Calculated properties

Crystal  Space group  Method  Result
MnF5  Pnma  r2SCAN+rVV10  cell volume (24 atoms) 310.1 Å³; volume per atom 12.92 Å³
CoBe3  Fm-3m  r2SCAN+rVV10  cell volume (Z = 4) 130.7 Å³
germanium-I  -  r²SCAN  cell volume (8 atoms) 183.3 Å³
BaMn2Bi2  I4/mmm  r2SCAN+rVV10  cell volume (Z = 2) 293.0 Å³
Ag2CuSn  Pmn21  CHGNet 0.3.0 (machine-learned potential)  cell volume 142.0 Å³; number of formula units Z 2
AgAlSeS  Cc  GGA-PBEsol  cell volume 356.2 Å³; number of atoms in the cell 16
Sc2PtPd  Fm-3m  r²SCAN  cell volume (16 atoms) 284.0 Å³
LaGeO2N  C2/c  r2SCAN+rVV10  cell volume 931.8 Å³; number of atoms in the cell 60